First-principles data

* SmZnPO [R-3m]: r2SCAN bulk over shear modulus 1.80, longitudinal sound speed 5.43 km/s, transverse sound speed 3.07 km/s, mean sound speed 3.41 km/s, Debye temperature 394 K, minimum lattice thermal conductivity 0.97 W/(m K)
* ZB InP, complex of S on the P site and a P monovacancy: r2SCAN (remark: the host may rearrange around S_P–v_P(0)) binding energy (positive if they attract) (S_P(+1) + v_P(-1) → S_P–v_P(0)) 0.37 eV